Within PET-OMAD-S (machine-learned potential), Mg2SeS [P4/mmm] is found to have a unit cell volume of 75.27 Å³ and a number of formula units Z of 1. Mg2Au5Zn [Pbam] was studied in DFT-r2SCAN, where its cell volume equals 270.7 Å³ and its number of formula units Z equals 2. Cr2GaC [R3m] was studied in MACE-MPA-0 (machine-learned potential), where its cell volume (hexagonal axes, Z = 3) equals 134.4 Å³. PtPdSe4 [P21/c] was studied in PET-OMAD-S (machine-learned potential), where its unit cell volume (12 atoms) equals 264.2 Å³. Within DFT (LDA), CrMoN2 [Pmm2] is found to have a unit cell volume of 34.98 Å³ and a number of formula units Z of 1. Ga2Al2P3Sb [Pm] was studied in DFT-r2SCAN, where its volume of the conventional unit cell (8 atoms) equals 178.4 Å³. Within DFT-HSE06, rock-salt ThN [Fm-3m] is found to have a unit-cell volume (Z = 4) of 136.4 Å³ and a volume per atom of 17.05 Å³. Within DFT (LDA), BaPdAuGa [R3m] is found to have a unit cell volume (hexagonal axes) of 277.4 Å³ and a number of atoms in the cell of 12. SrBi6S4 [R-3m] was studied in DFT-r2SCAN, where its unit cell volume (hexagonal axes) equals 1011 Å³, its number of atoms in the cell equals 33 and its volume per atom equals 30.64 Å³. Within DFT-r2SCAN, Al3NbO7 [Pnma] is found to have a conventional cell volume (44 atoms) of 559.0 Å³. Se2SiO6 [P21/c] was studied in DFT (LDA), where its cell volume V (Z = 2) equals 221.8 Å³. GaBrF [P-1] was studied in rev-vdW-DF2, where its volume of the conventional unit cell equals 130.1 Å³, its number of atoms in the cell equals 6 and its volume per atom equals 21.68 Å³. KHgSb [P63/mmc] was studied in DFT-r2SCAN, where its cell volume V (Z = 2) equals 207.7 Å³. Within DFT-PBEsol, ferroelectric LiNbO3 [R3c] is found to have a volume of the conventional unit cell (hexagonal axes) of 315.2 Å³ and a number of atoms in the cell of 30. Within r2SCANh, Y8AuIn7O24 [P-1] is found to have a unit cell volume of 519.2 Å³, a number of atoms in the cell of 40 and a volume per atom of 12.98 Å³. Within r2SCAN+rVV10, Sr2(CN2)F2 [Cmce] is found to have a cell volume (28 atoms) of 411.9 Å³ and a volume per atom of 14.71 Å³.